Calculated properties

tetragonal spinel manganomanganic oxide; r2SCAN+U; calculated least direct gap: 1.47 eV
K2SnH5F (I4mm); LDA; hole mass (harmonic mean over directions): 0.630 m_e
Y6SnP3S2 (C2/m); r2SCAN; resistivity times mean free path along worst axis: 41.6 ×10⁻¹⁶ Ω m²
Sc11Te12Se6 (C2/m); r2SCAN+rVV10; magnetic moment: 0.0 μB/atom
BaMgTe2 (Pnma); r2SCAN+rVV10; density: 4.77 g/cm³; energy above competing phases: 28 meV/atom; cohesive energy: 3.81 eV/atom
RbCsMgBrCl3 (I4mm), (001) biaxial strain, ε = +3%; HSE06; strain normal to the (001) plane: -2.069 %
NaGdSe2 (R-3m), -1.6% biaxial strain in the (0001) plane; PBEsol; largest spin moment on one atom: 6.937 μB; energy relative to the unstrained cell: 3.857 meV/atom; mean in-plane stress, positive in tension: -1.549 GPa
NbV2O7 (Pa-3); r2SCAN; formation energy: -2.7 eV/atom